Co3Si (space group Cmcm) by PBEsol => shear modulus 129 GPa, Young's modulus 330 GPa
Zr<sub>2</sub>Rh<sub>3</sub>Pt<sub>3</sub> (space group #47) by r2SCAN => nearest neighbours (Zr–Rh) 2.76 Å, nearest neighbours (Rh–Pt) 2.78 Å, nearest neighbours (Pt–Pt) 2.80 Å
Nb<sub>6</sub>AgHg<sub>3</sub> (space group #38) by r2SCAN => bulk modulus 133 GPa
Ca2PtO4 (space group Imma) by PET-MAD-S 1.6 (machine-learned potential) (remark: without LO-TO splitting) => highest zone-center phonon 628 cm-1
CoNi<sub>5</sub>Zn<sub>4</sub> (space group #123) by r2SCAN => mean Bader basin volume (Co) 10.7 Å³, mean Bader basin volume (Ni) 11.8 Å³, mean Bader basin volume (Zn) 11.1 Å³
Ti<sub>3</sub>VMo (space group #11) by r2SCAN => electrons per atom (filled shells, Ti 3d) 2.9, band centre from the Fermi level (filled shells, Ti 3d) -1.36 eV, electrons per atom (filled shells, V 3d) 3.9, band centre from the Fermi level (filled shells, V 3d) -1.44 eV, electrons per atom (filled shells, Mo 4d) 5.6, band centre from the Fermi level (filled shells, Mo 4d) -1.79 eV
Ti2Co4GaGe (space group R-3m) by r2SCAN => site moments (Ti) -0.27 μB
K2CdGeS4 (space group C2) by r2SCAN+D3(BJ) => volume 26.1 Å³/atom
BaYCuFeO5 (space group P4mm), double counting: fixed, kelvin: 600 by PBEsol+DMFT at 600 K with a fixed double counting => magnetic ions' share of the states at the poorer edge of the gap by DMFT, taken as 0 if there is no gap or a wide band sets it 0.00 %
Y<sub>4</sub>Cu<sub>3</sub>Bi<sub>8</sub> (space group #115) by r2SCAN+rVV10 => plasma frequency 4.48 eV, rms Fermi velocity 7.53 ×10⁵ m/s, resistivity times mean free path 21.5 ×10⁻¹⁶ Ω m², lowest plasma frequency 1.84 eV, highest plasma frequency 5.32 eV, resistivity times mean free path along best axis 15.7 ×10⁻¹⁶ Ω m²
TaV<sub>2</sub>P (space group #63) by r2SCAN => interband ε2 (0.5 eV) 77, interband ε2 (0.75 eV) 49, interband ε2 (1 eV) 40, interband ε2 (1.25 eV) 35, interband ε2 (1.5 eV) 28, interband ε2 (2 eV) 24
TlTiF<sub>4</sub> (space group #15) by HSE06 => calculated band gap 3.19 eV